Simulation summary

Calculations on the neutral F vacancy (V_{F}) in Ruddlesden–Popper FFeO₃Sr₂ (F-rich) with r2SCAN+U (remark: ends as O on F's site beside a vacancy of O) yield a formation energy of 6.0 eV.

Calculations on post-titanite CaGe₂O₅ with DFT-r2SCAN yield a rms displacement along one axis at 298 K (Ca) of 0.069 Å, a rms displacement along one axis at 298 K (Ge) of 0.055 Å and a rms displacement along one axis at 298 K (O) of 0.070 Å.

Calculations on the barium gallium aluminum oxide BaGaAlO₄ [C2] with DFT-r2SCAN (remark: signs depend on the cell's orientation) yield a piezoelectric stress coefficient (e14) of -0.25 C/m², a piezoelectric stress coefficient (e16) of -0.49 C/m², a piezoelectric stress coefficient (e21) of -0.42 C/m², a piezoelectric stress coefficient (e22) of -0.94 C/m², a piezoelectric stress coefficient (e23) of -0.13 C/m² and a piezoelectric stress coefficient (e25) of -0.26 C/m².

Calculations on the Al₂Cu₂Se₃Te (110) surface [C2] (outermost layer Te, subsurface Al and, on the other side, outermost layer Cu, subsurface Se) with DFT-r2SCAN yield a mean surface energy of 0.45 J/m² and a mean tensile surface stress averaged over directions of 0.2 N/m.